First-principles data

Formula  Space group  System  Theory  Result
AgAlSnSe4  #82  Be on the Al site (Be_Al)  the study of a defect (r2SCAN, along one configuration coordinate)  room-temperature width of the acceptor's emission band 0.15 eV
LiZnAsS4  #82  Ge on the As site (Ge_As)  the study of a defect (r2SCAN+rVV10, along one configuration coordinate)  room-temperature width of the acceptor's emission band 0.45 eV; defect's Huang-Rhys factor 24.9